Simulation summary

Compound & Space group & Case & expt. & Theory & Remark & Valence band maximum below the vacuum level [eV] \\
\hline
Sr$_3$MoO$_6$ (010) surface & P2$_1$/c, #14 & O termination above O and SrO, from the bulk band edges & - & HSE & - & 6.73 \\
CaFe$_2$Ti$_2$(PO$_4$)$_6$ (01$\bar{1}$2) surface & R3, #146 & 2 O (out of CaO$_3$) termination above O, from the bulk band edges & - & HSE & - & 8.61 \\
Ga$_4$As$_3$P (210) surface & P$\bar{4}$3m, #215 & half a plane of As termination above 2 Ga, from the bulk band edges & - & r²SCAN & - & 4.98 \\
Cd3BeS4 & I-42m & (110) surface, ending in CdBeS2 over S, from the bulk band edges & - & r²SCAN & - & 6.44 \\
InAl$_2$P$_2$Sb (100) surface & I$\bar{4}$m2, #119 & 8.2 Å slab & - & HSE & - & 5.33 \\
BaB4O7 & Pnma & (100) surface, ending in 2 O over 2 B, from the bulk band edges & - & r²SCAN & - & 6.53 \\
CsAgF$_3$ (100) surface & I4/mcm, #140 & F termination above CsAgF, from the bulk band edges & - & r²SCAN & - & 6.53 \\
Rb$_2$AgCl$_3$ (100) surface & Pnma, #62 & Rb termination above Cl, from the bulk band edges & - & r2SCAN+rVV10 & - & 5.64 \\
RbF·H$_2$O (011) surface & Pnma, #62 & H termination above O, H and Rb, from the bulk band edges & - & HSE & - & 7.13 \\
Bi$_2$OSF$_2$ (110) surface & Pmc2$_1$, #26 & 3.4 Å slab & - & HSE & - & 6.62 \\
Ca$_4$SiN$_4$ (10$\bar{1}$) surface & P2$_1$/c, #14 & Ca termination above Ca and 2 N, from the bulk band edges & - & HSE & - & 3.01 \\
GeNTe (023) surface & C2/m, #12 & N termination above half a plane of Te and N, from the bulk band edges & - & r2SCAN+rVV10 & - & 4.27 \\
GaAl$_7$N$_8$ (021) surface & Cm, #8 & Al$_4$N$_4$ termination above GaAl$_3$N$_4$, from the bulk band edges & - & r²SCAN & - & 6.14 \\
Cu$_6$TaNbS$_8$ (100) surface & P$\bar{4}$m2, #115 & half a plane of Cu$_2$S$_2$ termination above CuTaS$_2$, Cu$_2$S$_2$ and CuNbS$_2$, from the bulk band edges & - & r²SCAN & - & 4.96 \\
Ba2CoUO6 & Fm-3m & (110) surface, ending in half a plane of O over Ba2CoUO2, from the bulk band edges & - & HSE & - & 6.14 \\
Na$_2$Li$_2$CaBi$_2$ (11$\bar{2}$0) surface & R$\bar{3}$m, #166 & 12.3 Å slab & - & HSE & - & 4.00 \\
BaZn$_2$Si$_2$O$_7$ (110) surface & Cmcm, #63 & 2 O termination above Si, from the bulk band edges & - & HSE & - & 7.98 \\
Hf7TiO16 & P-1 & (001) surface, ending in 2 O over 2 Hf, 2 O, 2 O, 2 Hf and 2 O, from the bulk band edges & - & r²SCAN & - & 6.80 \\
SrBeF4 & I41/amd & (100) surface & - & r²SCAN & - & 8.94 \\
copper(II) hexafluorotitanate (001) surface & P$\bar{1}$, #2 & half a plane of Cu termination above 3 F, from the bulk band edges & - & HSE & - & 10.41 \\
CuTcO$_4$ (110) surface & P$\bar{4}$3m, #215 & - & - & r2SCAN+U+rVV10 & - & 7.33 \\
BaTeS3 & Pnma & (011) surface, ending in S over Ba, from the bulk band edges & - & HSE & - & 5.26 \\
monoclinic terbium oxyhydroxide (100) surface & - & H termination above 2 O, from the bulk band edges & - & r²SCAN & 4f levels left out & 5.31 \\
MnB4O7 & Cmcm & (110) surface, ending in B over O, from the bulk band edges & - & r2SCAN+U & - & 6.02 \\
ScGaN$_2$ (010) surface & Cm, #8 & 5.1 Å slab & - & HISS & - & 5.27 \\
BaSrAs2 & P-62m & (11-20) surface, ending in half a plane of Sr over 2 Ba, from the bulk band edges & - & r2SCAN+rVV10 & - & 2.71 \\
Si$_3$B$_{22}$C$_4$ (010) surface & Cm, #8 & - & - & r²SCAN & - & 5.26 \\
B2 cesium chloride (211) surface & - & half a plane of CsCl termination above CsCl, from the bulk band edges & CsCl (Pm-3m): surface ionisation energy = 7.71 eV (photoelectric threshold) & r2SCAN+rVV10 & - & 6.03 \\
copper aluminum ditelluride (110) surface & I$\bar{4}$2d, #122 & CuAlTe$_2$ termination above CuAlTe$_2$, from the bulk band edges & - & HSE & - & 5.42 \\
MgCdTe$_2$ (010) surface & Pmc2$_1$, #26 & CdTe termination above MgTe, from the bulk band edges & - & HSE & - & 6.18 \\
MnAlF5 & Cmcm & (001) surface, ending in half a plane of AlF over 2 F, from the bulk band edges & - & HSE & - & 9.85 \\
lead(II) sulfide (011) surface & Pnma, #62 & S termination above Pb, from the bulk band edges & PbS (Fm-3m): surface ionisation energy = 5 eV (photoemission threshold) & HSE & - & 5.10 \\